Calculated properties

compound & symmetry & system & experiment & theory & remark & result \\
\hline
orthorhombic Pt$_{3}$RuNb$_{4}$ & No. 47 & - & - & r2SCAN & - & states at the Fermi level per eV per atom of its element (Nb 4d) 0.94; states at the Fermi level per eV per atom of its element (Ru 4d) 0.59; states at the Fermi level per eV per atom of its element (Pt 5d) 0.23 \\
rhombohedral BiCsF$_{6}$ & No. 148 & F vacancy ($\mathrm{V_{F}}$) & - & r2SCAN with HSE06 band edges & - & transition level above valence band (+1/0) 2.91 eV; transition level below conduction band (+1/0) 2.49 eV; transition level above valence band (0/-1) 4.50 eV; transition level below conduction band (0/-1) 0.90 eV \\
YAl2S3 & P-3m1 & - & - & PBEsol & - & lowest optical phonon at the zone centre (negative if imaginary) 126.7 cm⁻¹ \\
monoclinic Bi$_{2}$NaKCl$_{8}$ & No. 10 & - & - & r2SCAN+rVV10 & - & hole mass (at 19° from [101]) 0.71 m_e; hole mass (at 20° from [10−1]) 3.2 m_e; hole mass (along b) 6.3 m_e \\
NiAlCrO4 & P41 & - & - & r2SCAN+U & - & electrons per atom (filled shells, Ni 3d) 8.1; band centre from the valence band top (filled shells, Ni 3d) -3.32 eV; electrons per atom (filled shells, Al 3p) 0.6; band centre from the valence band top (filled shells, Al 3p) -4.84 eV; electrons per atom (filled shells, Cr 3d) 4.1; band centre from the valence band top (filled shells, Cr 3d) -1.99 eV \\
tetragonal ordered Hg$_{0.5}$Cd$_{0.5}$S & No. 115 & CB electrons & - & HSE06 with spin–orbit coupling & - & Seebeck coefficient at 600 K (doping 1e+18 per cm³) -315 μV/K; Seebeck coefficient at 600 K (doping 1e+19 per cm³) -141 μV/K; Seebeck coefficient at 600 K (doping 1e+20 per cm³) -45 μV/K \\
trigonal Zn$_{2}$SnSiW$_{2}$O$_{12}$ & No. 147 & - & - & PBEsol & - & mean electron effective mass 1.43 electron masses \\
Ac3 Pa1 Rb3 Se8 & R3̄m, no. 166 & - & - & r2SCAN+rVV10 & - & electron density of states mass 5.6 m_e; effective density of conduction states at 300 K 3.4e+20 per cm³; distance to the next conduction band of its spin 0.00 eV; distance to the conduction bottom of the other spin 0.08 eV; hole density of states mass 13 m_e; effective density of valence states at 300 K 1.1e+21 per cm³ \\
CaDy14SnS24 & R3 & - & - & r2SCAN & - & formation energy -2.22 eV per atom \\
Ge3N4 & P31c & - & Ge3N4 (phase not stated): formation enthalpy -15.1 kcal/mol, or -0.0935 eV/atom (298 K) & optPBE-vdW & doubtful: it includes the strain energy of another functional's geometry & formation energy -0.08 eV per atom \\
hexagonal Hg$_{6}$BaK & No. 187 & (10$\bar{1}$1) face & - & r2SCAN & - & surface energy 0.37 J/m² \\
NaNi2Mo2O10H3 & C2/m & - & - & r2SCAN+U & - & energy above hull 0.0 meV/atom; density 4.16 g/cm³ \\